Calculated properties

Calculations on Si on Ga's site in YAg2GaS4 (P1) (site 1a at 0.97 0.58 0.57) with r2SCAN with HSE06 band edges yield a zero-phonon line energy E_ZPL for capture of a hole by the defect with charge -1 of 1.17 eV, an E_rel (h⁺ capture at q = -1) of 0.67 eV, a mean energy of the phonons coupled to hole capture by a centre of charge -1 of 17 meV, a lower limit on the Huang–Rhys factor for hole capture by a center of charge -1 of 39.8, a classical NMP hole-capture barrier (initial charge state -1) of 0.09 eV and a peak emission energy E_em for hole capture at charge -1 (if radiative) of 0.49 eV.
With r2SCAN with HSE06 band edges, we obtain for the point defect Mg_Al in copper zinc aluminum sulfide CuZn2AlS4 (I-42m) (remark: further charges may be stable) a ZPL position for electron capture by a center of charge 0 of 2.56 eV, a Franck–Condon shift for electron capture at charge 0 of 0.14 eV, a luminescence band maximum for radiative capture of an electron by the defect with charge 0 of 2.42 eV and a luminescence band width at 300 K for capture of an electron by the defect with charge 0 of 0.20 eV.
Calculations on the point defect Sb_i in kyawthuite (BiSbO4) (C2/c) with r2SCAN with HSE06 band edges (remark: further charges may be stable) yield a zero-phonon line energy E_ZPL for capture of a hole by the defect with charge +2 of 3.33 eV, an E_rel (h⁺ capture at q = +2) of 0.72 eV, a mean energy of the phonons coupled to hole capture by a centre of charge +2 of 47 meV, a lower limit on the Huang–Rhys factor for hole capture by a center of charge +2 of 15.5, a classical NMP hole-capture barrier (initial charge state +2) of 2.35 eV and a peak emission energy E_em for hole capture at charge +2 (if radiative) of 2.60 eV.
Calculations on the point defect P_Si in akimotoite (MgSiO3) with r2SCAN with HSE06 band edges yield a zero-phonon line energy E_ZPL for capture of a hole by the defect with charge -1 of 5.72 eV, an E_rel (h⁺ capture at q = -1) of 1.80 eV, a mean energy of the phonons coupled to hole capture by a centre of charge -1 of 79 meV, a lower limit on the Huang–Rhys factor for hole capture by a center of charge -1 of 22.8, a classical NMP hole-capture barrier (initial charge state -1) of 2.13 eV and a peak emission energy E_em for hole capture at charge -1 (if radiative) of 3.92 eV.